Crystal, Symmetry, Theory, Result
Ba2CuN3Zr, No. 51, r²SCAN, volume of the unit cell (Z = 2) 283.2 Å³
MoNb2O8W, No. 35, GGA-PBE, cell volume V 279.5 Å³; number of formula units Z 2
CaO2, No. 139, r²SCAN+rVV10, unit-cell volume (6 atoms) 70.68 Å³; volume per atom 11.78 Å³
RhSbSr, No. 62, r²SCAN+rVV10, cell volume (12 atoms) 279.7 Å³
HfSe4Sn, No. 166, SevenNet-0 (machine-learned potential), "cell volume V (hexagonal axes, Z = 3) 450.9 Å³"
BeCdSSe, No. 156, r²SCAN, volume of the unit cell 84.24 Å³; number of formula units Z 1
Fe2O3, No. 167, rigid-ion Morse (force field), conventional cell volume (hexagonal axes) 285.1 Å³; number of formula units Z 6; volume per atom 9.502 Å³
Pb5Hf5O14, P1, r²SCAN+U+rVV10, cell volume (Z = 1) 356.2 Å³; volume per atom 14.84 Å³
CoIn2Zn, No. 136, r²SCAN, cell volume 297.8 Å³; number of formula units Z 4; volume per atom 18.61 Å³
AsHfTa, No. 62, r²SCAN, cell volume (12 atoms) 213.5 Å³
SrAu, R-3m, vdW-DF-C09, "volume of the unit cell (hexagonal axes, Z = 6) 400.7 Å³"
Ga2InNi3Ti3, No. 38, MACE-MPA-0 (machine-learned potential), conventional cell volume 264.8 Å³; number of formula units Z 2; volume per atom 14.71 Å³
MoN4Sc2, No. 63, r²SCAN, cell volume (28 atoms) 329.8 Å³; volume per atom 11.78 Å³
Ir4Ru, No. 87, HSE, unit cell volume (Z = 2) 138.2 Å³; volume per atom 13.82 Å³
InTe, No. 225, GGA-PBE, cell volume V 248.5 Å³; number of formula units Z 4
ordered Na0.5Li0.5F, No. 62, r²SCAN, cell volume V (16 atoms) 164.3 Å³; volume per atom 10.27 Å³
MgSc2Te4, P-3m1, r²SCAN+rVV10, unit cell volume 202.2 Å³; number of atoms in the cell 7
Cl9Nb3Rb2, No. 12, r²SCAN, unit cell volume 1558 Å³; number of atoms in the cell 56
PdPtRu2, No. 123, r²SCAN, unit-cell volume 57.03 Å³; number of formula units Z 1
cinnabar-type HgTe, -, PET-MAD-S 1.6+D3(BJ) (machine-learned potential), unit cell volume 189.7 Å³; number of formula units Z 3
SnTa2Zn, No. 47, GGA-PBE, unit cell volume (Z = 1) 72.70 Å³
Cl7IrK3, No. 8, r²SCAN+rVV10, volume of the unit cell (Z = 2) 610.5 Å³; volume per atom 27.75 Å³
Ge3SSe4Te, No. 156, DFT-LDA, volume of the unit cell 193.5 Å³; number of formula units Z 1; volume per atom 21.50 Å³
CuNb12Pb3, No. 202, rVV10, volume of the unit cell 1229 Å³; number of atoms in the cell 64
Ni10SnSiSe4, Cmmm, rev-vdW-DF2, unit cell volume 472.7 Å³; number of formula units Z 2
NbS6Sn2, No. 148, rVV10, cell volume V (hexagonal axes) 624.5 Å³; number of formula units Z 3
As3Ga7Sb4, No. 160, GGA-PBEsol, unit cell volume (hexagonal axes) 1092 Å³; number of formula units Z 3; volume per atom 26.00 Å³
AlB3N4, No. 115, mBEEF, conventional cell volume (8 atoms) 55.00 Å³
LaMg2Sb2, P-3m1, r²SCAN, volume of the conventional unit cell 145.5 Å³; number of atoms in the cell 5
Cr4Mo2TaV, No. 115, MACE-MPA-0 (machine-learned potential), cell volume 111.1 Å³; number of formula units Z 1
Ni7Zr2, No. 12, r²SCAN, volume of the conventional unit cell (Z = 2) 227.3 Å³; volume per atom 12.63 Å³
BaP12Ru4, No. 204, r²SCAN, unit cell volume (Z = 2) 536.5 Å³